Calculated properties

- tetragonal Li2BaGe2 (space group I4/mmm, tetragonal): DFT-r2SCAN volume 23.2 Å³/atom
- SrSn4Te5 (space group I4/m), temperature: 600: self-consistent phonons (a learned potential corrected by r²SCAN+rVV10, on DFT's structure as the potential relaxed it when warm) lowest static frequency in the superlattice at 600 K by SCPH in a potential corrected to r2SCAN 19 cm⁻¹, static frequency of the softest mode that doubles the cell at 600 K by SCPH in a potential corrected to r2SCAN 26 cm⁻¹, static frequency of the lowest optical mode at Γ at 600 K by SCPH in a potential corrected to r2SCAN 36 cm⁻¹, static frequency of the lowest optical mode at Γ, if it's polar, at 600 K by SCPH in a potential corrected to r2SCAN 36 cm⁻¹, anharmonicity σ at 600 K by SCPH in a potential corrected to r2SCAN+rVV10 0.49, volume at 600 K by SCPH in a potential corrected to r2SCAN 34.20 Å³ per atom
- orthorhombic MoTeO6 (space group Pmn21, orthorhombic), -0.5% biaxial strain in the (010) plane: rev-vdW-DF2 energy relative to the unstrained cell 0.521 meV/atom, mean in-plane stress, positive in tension -1.248 GPa
- cubic ScBr3 (scandium bromide) (space group Pm-3m, cubic): DFT-r2SCAN volume 36.8 Å³/atom
- tetragonal TaRhAl2 (space group P4/mmm, tetragonal): DFT-r2SCAN volume 15.1 Å³/atom
- cubic Sr2IrH6 (space group Fm-3m, cubic): DFT-r2SCAN phonon-limited resistivity at 300 K along the best direction in r2SCAN 21.42 μΩ cm
- rock-salt barium telluride: evGW0 theoretical band gap 3.20 eV
- Y2CuO2 (space group I4/mmm): DFT-PBEsol theoretical band gap 0.00 eV
- trigonal MgSc2C2 (space group P-3m1, trigonal): DFT-PBEsol density 3.515 g/cm³, mean distance to the nearest neighbour 2.342 Å, lattice constant a 3.942 Å, lattice constant c 4.852 Å, mean distance from the Sc site to its 4 nearest neighbours 2.305 Å
- hexagonal La2Cu2I (space group P63/mmc, hexagonal): r²SCAN+rVV10 energy of formation -0.67 eV/atom
- zinc-blende gallium antimonide (110) (space group F-43m, cubic), 6.6 Å film: revPBE surface ionization energy 4.54 eV; vs experiment: surface ionisation energy = 4.76 eV (single crystal, (110) face, photoelectric threshold)
- orthorhombic NiF3 (nickel trifluoride) (space group Imma, orthorhombic): r²SCAN+U net moment 0.25 μB/atom
- KIn(SO4)2 (space group R-3): DFT-r2SCAN density 3.51 g/cm³, energy above competing phases -35 meV/atom, cohesive energy 4.42 eV/atom
- tungstenite (tungsten disulfide) (space group P63/mmc, hexagonal), two-dimensional crystal, 5 layers: rev-vdW-DF2 cleavage energy 0.39 J/m2
- triclinic LaNiCm2O6 (space group P-1, triclinic): DFT-r2SCAN density 9.33 g/cm³, energy above competing phases 56 meV/atom, cohesive energy 6.26 eV/atom
- 2H-MoSeS (space group P63mc): DFT-HSE06 theoretical least direct gap 2.00 eV
- CaAg6P (space group Cmcm): DFT-r2SCAN theoretical band gap 0.00 eV
- Mn2Rh4SnGe (space group R-3m): DFT-r2SCAN density 10.19 g/cm³, energy above competing phases 8 meV/atom, cohesive energy 5.00 eV/atom, states at Fermi level 0.30 per eV per atom
- tetragonal HgBeGeSe4 (space group I-4, tetragonal): AMSET in r²SCAN with spin-orbit coupling mobility of holes at 300 K by AMSET 56 cm²/(V s), peak power factor with holes at 300 K by AMSET 6.4 μW/(cm K²), Seebeck coefficient with 10¹⁹ holes per cm³ at 300 K by AMSET 183 μV/K
- monoclinic HfSnO4 (space group P2/c, monoclinic): DFT-HSE06 theoretical least direct gap 5.32 eV, density 8.29 g/cm³, energy above competing phases 28 meV/atom
- trigonal Eu3(PO4)2 (europium(II) phosphate) (space group P-3m1, trigonal): r²SCAN+rVV10 density 6.20 g/cm³, energy above competing phases 70 meV/atom, cohesive energy 5.94 eV/atom
- monoclinic LiHoO2 (space group P21/c, monoclinic): DFT-HSE06 (remark: 4f levels left out) theoretical band gap 5.67 eV
- GaAlN2 (space group P3m1), +1.2% biaxial strain in the (0001) plane: DFT-PBEsol hole mass (harmonic mean over directions) 0.989 m_e, shear modulus (Hill average) 110.9 GPa, Young's modulus (Hill average) 276.4 GPa, elastic constant C11 341.3 GPa, elastic constant C12 115.4 GPa
- 3R-molybdenum diselenide, two-dimensional crystal, 1 layer: PBE+D3(BJ) cleavage energy 0.55 J/m2